DFT results

| Crystal | Space group | Case | Functional | Remark | Result |
|---|---|---|---|---|---|
| hexagonal AlZr35 | P-6m2, No. 187 | non-spin-polarized | DFT-r2SCAN | - | ΔEf -0.01 eV per atom |
| I4/mcm Ir3Si(001)/Ibam Ba2ZnBi2(010) | - | - | r²SCAN+rVV10 | this method failed a lab check: work of separation | ideal work of separation (W_sep) 2.13 J m-2 |